compound	symmetry	theory	result
MgTiMoO6	P42nm	r2SCAN shifted to the HSE06 gap	real part of the refractive index at 589 nm with the electric field perpendicular to c 2.67; refractive index along the c axis at 589 nm 2.72
orthorhombic BiCa₃Sb	Pmmn, no. 59	r2SCAN shifted to the HSE06 gap+SOC	RI at 589 nm (along a) 3.76; refractive index for 589 nm light polarised parallel to the b-axis 3.80; refractive index along the c axis at 589 nm 4.12
tetragonal In₃AgP₂Se₂	P-4m2, no. 115	r2SCAN+rVV10 shifted to the HSE06 gap	real part of the refractive index at 589 nm with the electric field perpendicular to c 3.07; refractive index along the c axis at 589 nm 3.19
2H-copper gallium oxide	P6₃/mmc, no. 194	r2SCAN shifted to the HSE06 gap	real part of the refractive index at 589 nm with the electric field perpendicular to c 2.29; refractive index along the c axis at 589 nm 2.02
CaSiP2	P41212	r2SCAN shifted to the HSE06 gap	real part of the refractive index at 589 nm with the electric field perpendicular to c 3.29; refractive index along the c axis at 589 nm 3.26
monoclinic C₄H₈N₄	P2₁/c, no. 14	r2SCAN+rVV10 shifted to the HSE06 gap	refractive index for 589 nm light polarised parallel to the b-axis 1.59; refractive index at 589 nm at 25° to the c axis 1.69; n (λ = 589 nm, E at 30° to a) 1.75
rhombohedral Cs₂CaSe₂O₆	R-3m, no. 166	r2SCAN shifted to the HSE06 gap	real part of the refractive index at 589 nm with the electric field perpendicular to c 1.82; refractive index along the c axis at 589 nm 1.69
monoclinic Li₆NClF₂	C2/m, no. 12	r2SCAN shifted to the HSE06 gap	index of refraction at 589 nm for light polarized perpendicular to the ab-plane 1.68; refractive index for 589 nm light polarised parallel to the b-axis 1.78; RI at 589 nm (along a) 1.79
Ca2Al2Hf2O9	Pbcn	r2SCAN shifted to the HSE06 gap	RI at 589 nm (along a) 1.84; refractive index for 589 nm light polarised parallel to the b-axis 1.86; refractive index along the c axis at 589 nm 1.82
monoclinic KB₂₁H₁₈	C2, no. 5	r2SCAN shifted to the HSE06 gap	n (λ = 589 nm, E at 12° to a) 1.86; refractive index for 589 nm light polarised parallel to the b-axis 1.86; refractive index at 589 nm at 17° to the c axis 1.99
Rb2In3	I4/mmm	r2SCAN shifted to the HSE06 gap	real part of the refractive index at 589 nm with the electric field perpendicular to c 3.76; refractive index along the c axis at 589 nm 3.78
tetragonal FeTlLiBr₄	I-4, no. 82	r2SCAN+U+rVV10 shifted to the HSE06 gap	real part of the refractive index at 589 nm with the electric field perpendicular to c 1.98; refractive index along the c axis at 589 nm 1.91
tetragonal CdRb₃H₅	I4/mcm, no. 140	r2SCAN shifted to the HSE06 gap	real part of the refractive index at 589 nm with the electric field perpendicular to c 1.74; refractive index along the c axis at 589 nm 1.76
monoclinic Pa₃Li₄S₈	C2, no. 5	r2SCAN shifted to the HSE06 gap	n (λ = 589 nm, E at 27° to a) 2.19; refractive index at 589 nm at 62° to the c axis 2.52; refractive index for 589 nm light polarised parallel to the b-axis 2.64
monoclinic Bi₂NaKCl₈	P2/m, no. 10	r2SCAN+rVV10 shifted to the HSE06 gap	n (λ = 589 nm, E at 35° to a) 1.90; refractive index for 589 nm light polarised parallel to the b-axis 2.01; refractive index at 589 nm at 39° to the c axis 2.02
orthorhombic PaMnNaS₄	Imma, no. 74	r2SCAN shifted to the HSE06 gap	RI at 589 nm (along a) 2.49; refractive index for 589 nm light polarised parallel to the b-axis 2.75; refractive index along the c axis at 589 nm 2.70
hexagonal Pd₃Cs₂S₄	P6₃/mmc, no. 194	r2SCAN+rVV10 shifted to the HSE06 gap	real part of the refractive index at 589 nm with the electric field perpendicular to c 2.70; refractive index along the c axis at 589 nm 2.80
monoclinic C₇H₄Cl₄FGaO	P2₁/m, no. 11	r2SCAN+rVV10 shifted to the HSE06 gap	refractive index for 589 nm light polarised parallel to the b-axis 1.59; n (λ = 589 nm, E at 10° to a) 1.83; RI at 589 nm (close to the ab-plane normal) 1.99
Co7Sb2O12	C2	r2SCAN+U shifted to the HSE06 gap	refractive index n for 589 nm light polarised nearly normal to the b–c plane 2.04; refractive index for 589 nm light polarised parallel to the b-axis 2.06; refractive index at 589 nm at 7° to the c axis 2.09
tetragonal Sr₂CuO₅C	I-42m, no. 121	r2SCAN shifted to the HSE06 gap	real part of the refractive index at 589 nm with the electric field perpendicular to c 2.14; refractive index along the c axis at 589 nm 1.76
monoclinic TiBa₂Se₄	P2₁/m, no. 11	r2SCAN+rVV10 shifted to the HSE06 gap	RI at 589 nm (close to the ab-plane normal) 2.62; n (λ = 589 nm, E at 7° to a) 2.65; refractive index for 589 nm light polarised parallel to the b-axis 2.70
trigonal CrKTeO₆	P312, no. 149	r2SCAN shifted to the HSE06 gap	real part of the refractive index at 589 nm with the electric field perpendicular to c 2.21; refractive index along the c axis at 589 nm 1.97
orthorhombic RbMgPO₄ (rubidium magnesium phosphate)	Pnma, no. 62	r2SCAN shifted to the HSE06 gap	RI at 589 nm (along a) 1.52; refractive index for 589 nm light polarised parallel to the b-axis 1.51; refractive index along the c axis at 589 nm 1.51
monoclinic Sc₂CeK₂Se₆	C2/m, no. 12	r2SCAN+rVV10 shifted to the HSE06 gap	index of refraction at 589 nm for light polarized perpendicular to the ab-plane 2.35; refractive index for 589 nm light polarised parallel to the b-axis 2.90; RI at 589 nm (along a) 2.92
triclinic Na₆Cu₉P₈O₃₂	P-1, no. 2	r2SCAN shifted to the HSE06 gap	refractive index at 589 nm for light polarized at 27° to b 1.72; refractive index at 589 nm at 48° to the c axis 1.78; refractive index at 589 nm at 42° to the c axis 1.79
tetragonal U₆Pd₄Rb₂S₁₇	P4/mnc, no. 128	r2SCAN shifted to the HSE06 gap	real part of the refractive index at 589 nm with the electric field perpendicular to c 3.69; refractive index along the c axis at 589 nm 3.30
monoclinic Pa₂NaRb₃Te₆	C2/m, no. 12	r2SCAN+rVV10 shifted to the HSE06 gap	index of refraction at 589 nm for light polarized perpendicular to the ab-plane 2.27; refractive index for 589 nm light polarised parallel to the b-axis 2.41; RI at 589 nm (along a) 2.41
monoclinic CeSrNa₂Te₄	P2/m, no. 10	r2SCAN shifted to the HSE06 gap+SOC	RI at 589 nm (close to the ab-plane normal) 2.80; refractive index for 589 nm light polarised parallel to the b-axis 3.03; n (λ = 589 nm, E at 7° to a) 3.12
Sr2CuAgP2	P-6m2	r2SCAN shifted to the HSE06 gap	real part of the refractive index at 589 nm with the electric field perpendicular to c 4.16; refractive index along the c axis at 589 nm 3.39
tetragonal ZnAs₂ (zinc diarsenide)	P4₃2₁2, no. 96	r2SCAN shifted to the HSE06 gap	real part of the refractive index at 589 nm with the electric field perpendicular to c 4.03; refractive index along the c axis at 589 nm 3.75
trigonal PuAgNaCl₆	P-31c, no. 163	r2SCAN+rVV10 shifted to the HSE06 gap	real part of the refractive index at 589 nm with the electric field perpendicular to c 2.33; refractive index along the c axis at 589 nm 2.35
tetragonal Bi₄FrF₁₃	I-4, no. 82	r2SCAN shifted to the HSE06 gap	real part of the refractive index at 589 nm with the electric field perpendicular to c 1.76; refractive index along the c axis at 589 nm 1.75